Simulation summary

We ran r2SCAN meta-GGA on Hg2ZrOF6 [Fd-3m] and found that its unit cell volume (Z = 8) is 1089 Å³.

When alpha-GaF3 is calculated with PET-OMat-S (machine-learned potential), the unit cell volume (hexagonal axes, Z = 6) is 298.9 Å³.